| formula | symmetry | theory | remark | E_form [eV per atom] |
|---|---|---|---|---|
| Pt4SiGe3 | Pm | DFT-LDA | doubtful: it includes the strain energy of another functional's geometry | -0.6 |